DFT results

Q: What does SevenNet-0 (machine-learned potential) give for NaClF (I4/mmm, No. 139)?
A: The conventional cell volume (12 atoms) is 223.1 Å³ and the volume per atom is 18.59 Å³.

Q: What does hybrid DFT (HSE06) give for K$_{4}$PdPtS$_{4}$ (Cm, No. 8)?
A: The conventional cell volume (Z = 2) is 501.9 Å³.

Q: What does optB88-vdW give for AlAsSnSe (P3m1)?
A: The conventional cell volume (Z = 1) is 112.3 Å³.

Task: estimate the vdW-DF-cx result for AlSiTe3 (P-31m).
Answer: conventional cell volume (Z = 2) 285.2 Å³

Task: estimate the r²SCAN+rVV10 result for ZnHfN$_{2}$ (P3m1, No. 156).
Answer: conventional cell volume (4 atoms) 47.80 Å³ and volume per atom 11.95 Å³

Q: What does HSE06+D3(BJ) give for Bi2OSe2 (C2/m)?
A: The conventional cell volume (Z = 4) is 471.8 Å³.

Task: estimate the DFT (r2SCAN) result for ScMgRh$_{4}$ (F$\bar{4}$3m, No. 216).
Answer: conventional cell volume 383.5 Å³ and number of formula units Z 4

Task: estimate the r²SCAN+rVV10 result for Cs$_{5}$Cd$_{3}$F$_{11}$ (P4/mmm, No. 123).
Answer: conventional cell volume (Z = 1) 376.0 Å³

Q: What does PET-OMAD-S+D3(BJ) (machine-learned potential) give for Bi6Te5Se (P3m1)?
A: The conventional cell volume is 370.6 Å³, the number of atoms in the cell is 12 and the volume per atom is 30.88 Å³.

Q: What does DFT (r2SCAN) give for Ni$_{5}$Be$_{4}$P (P4/m, No. 83)?
A: The conventional cell volume is 91.70 Å³, the number of formula units Z is 1 and the volume per atom is 9.170 Å³.

Task: estimate the DFT (r2SCAN) result for CaCdF$_{4}$ (R$\bar{3}$m, No. 166).
Answer: conventional cell volume (hexagonal axes, 36 atoms) 475.9 Å³ and volume per atom 13.22 Å³

Task: estimate the DFT (r2SCAN) result for Ag$_{6}$GeO$_{4}$(SeO$_{4}$) (I4$_{1}$/amd, No. 141).
Answer: conventional cell volume 919.0 Å³ and number of atoms in the cell 64

Task: estimate the MACE-MPA-0 (machine-learned potential) result for LaCoGa5 (P4/mmm).
Answer: conventional cell volume 132.4 Å³, number of atoms in the cell 7 and volume per atom 18.91 Å³

Task: estimate the r²SCAN+rVV10 result for SnS$_{2}$ (Fd$\bar{3}$m, No. 227).
Answer: conventional cell volume 1114 Å³ and number of formula units Z 16

Q: What does r²SCAN+rVV10 give for Mg$_{2}$Ge$_{3}$ZnO$_{6}$ (Pm, No. 6)?
A: The conventional cell volume (12 atoms) is 155.1 Å³.

Task: estimate the revPBE+D3 result for C15 LuRh2 (Fd-3m).
Answer: conventional cell volume (24 atoms) 400.1 Å³ and volume per atom 16.67 Å³